Q: What does HSE06+D3(BJ) give for PtTeSe (space group P2/m)?
A: The volume of the unit cell (6 atoms) is 127.3 Å³.

Task: estimate the r2SCAN+rVV10 result for bismuth indium selenide (BiInSe2) (space group R3m).
Answer: cell volume (hexagonal axes) 350.9 Å³, number of atoms in the cell 12 and volume per atom 29.24 Å³

Q: What does DFT-PBEsol give for Ra4S3O (space group C2/m)?
A: The conventional cell volume (Z = 2) is 491.1 Å³.

Task: estimate the r2SCAN+rVV10 result for BiInOF4 (space group P21/c).
Answer: volume of the conventional unit cell 381.1 Å³ and number of formula units Z 4

Q: What does r2SCAN+rVV10 give for zinc cadmium telluride (Zn2CdTe3) (space group Cmc21)?
A: The unit cell volume is 722.8 Å³, the number of atoms in the cell is 24 and the volume per atom is 30.12 Å³.

Task: estimate the DFT-PBEsol result for intermetallic TiPd2Zn (space group P4/mmm).
Answer: conventional cell volume (Z = 1) 58.29 Å³

Q: What does DFT-PBEsol give for K2NiF6 (space group Fm-3m)?
A: The unit cell volume (36 atoms) is 524.9 Å³.

Q: What does DFT-PBEsol give for InSbTe4 (space group Cmmm)?
A: The unit cell volume is 417.4 Å³ and the number of formula units Z is 2.

Q: What does DFT (r2SCAN) give for GdIrO3 (space group Imma)?
A: The unit cell volume is 528.8 Å³ and the number of formula units Z is 8.

Task: estimate the r2SCAN+rVV10 result for C14H14S2 (space group P21/c).
Answer: unit-cell volume (60 atoms) 579.6 Å³ and volume per atom 9.660 Å³

Q: What does DFT (r2SCAN) give for La2O3 (space group I-43d)?
A: The unit cell volume (Z = 8) is 636.4 Å³.

Q: What does OFR2 give for intermetallic CoAl6 (space group Cmcm)?
A: The cell volume is 409.4 Å³, the number of formula units Z is 4 and the volume per atom is 14.62 Å³.

Task: estimate the DFT (r2SCAN) result for RbScC2S2O4 (space group P-1).
Answer: cell volume (Z = 1) 183.1 Å³

Q: What does PET-OMat-S (machine-learned potential) give for scandium zirconium magnesium nitride (ScZr2MgN) (space group P4/mmm)?
A: The unit cell volume (5 atoms) is 92.10 Å³.

Task: estimate the r2SCAN+rVV10 result for CuSeCl (space group Cmce).
Answer: cell volume 552.2 Å³ and number of atoms in the cell 24

Q: What does SevenNet-0 (machine-learned potential) give for magnesium zinc oxide (MgZn2O3) (space group R3)?
A: The unit cell volume (hexagonal axes) is 444.6 Å³ and the number of atoms in the cell is 36.

Q: What does DFT-PBEsol give for Cs2Rb2Ag2PAs (space group Pm)?
A: The conventional cell volume is 261.6 Å³, the number of atoms in the cell is 8 and the volume per atom is 32.70 Å³.

Task: estimate the DFT (r2SCAN) result for magnesium sulfide (MgS2) (space group Pa-3).
Answer: conventional cell volume (Z = 4) 227.9 Å³ and volume per atom 18.99 Å³

Task: estimate the DFT-PBEsol result for scandium indium nitride (ScIn2N3) (space group P3m1).
Answer: unit cell volume 90.26 Å³, number of formula units Z 1 and volume per atom 15.04 Å³

Q: What does r2SCAN+U give for FeVO4·H2O (space group P-1)?
A: The unit cell volume is 191.2 Å³, the number of atoms in the cell is 18 and the volume per atom is 10.62 Å³.

Task: estimate the DFT-PBE result for intermetallic Nb2VCo6Ni3 (space group P63mc).
Answer: unit-cell volume 291.8 Å³, number of formula units Z 2 and volume per atom 12.16 Å³

Task: estimate the PET-MAD-S 1.6 (machine-learned potential) result for Mg2TeS (space group P-4m2).
Answer: unit-cell volume (4 atoms) 110.9 Å³

Task: estimate the r2SCAN+U result for MnV3O4 (space group R-3m).
Answer: volume of the conventional unit cell (hexagonal axes, Z = 3) 246.2 Å³ and volume per atom 10.26 Å³

Q: What does r2SCAN-L give for FeSi2 (iron disilicide) (space group Fm-3m)?
A: The volume of the unit cell (12 atoms) is 153.7 Å³.